DFT results

I4_1/a CaWO4(001) deposited on P4/mbm RbAlF4(001) was studied in r2SCAN+rVV10, where its separation work equals 0.177 J/m^2, its minimum distance across the interface d_min equals 3.17 angstrom and its interface dipole potential equals 0.239 eV.
Pbca ZnSb(010) deposited on F-43m InP(110) was studied in r2SCAN+rVV10, where its separation work equals 0.944 J/m^2, its minimum distance across the interface d_min equals 2.31 angstrom and its interface dipole potential equals -0.292 eV.
P6_3/mmc LiO(0001) deposited on C2/c Ta2O5(100) was studied in r2SCAN+rVV10, where its separation work equals 0.58 J/m^2, its minimum distance across the interface d_min equals 1.91 angstrom and its interface dipole potential equals -0.97 eV.
Within r2SCAN+rVV10, P-6m2 MoP(10-11) deposited on P4mm PbTiO3(100) (remark: this method failed a lab check: work of separation) is found to have a separation work of 1.80 J/m^2.
Within r2SCAN+rVV10, I4/mmm PbF4(001) deposited on Pnma BaBr2(100) is found to have a separation work of 0.79 J/m^2 and a minimum distance across the interface d_min of 2.51 angstrom.
Within r2SCAN+rVV10, I41/amd Sn(100) on P63/mmc Mg(0001), fit 2 is found to have a separation work of 1.22 J/m^2, a minimum distance across the interface d_min of 2.90 angstrom and a work function difference (Sn minus Mg) of 0.332 eV.
Within r2SCAN+rVV10, R-3 SbI3(01-12) deposited on R3m MoS2(0001) is found to have a separation work of 0.19 J/m^2, a minimum distance across the interface d_min of 3.41 angstrom and an interface dipole potential of -0.02 eV.
Pm-3m TaIr3(111) deposited on Pbcm PbO(100) was studied in r2SCAN+rVV10 (remark: this method failed a lab check: work of separation), where its separation work equals 1.26 J/m^2.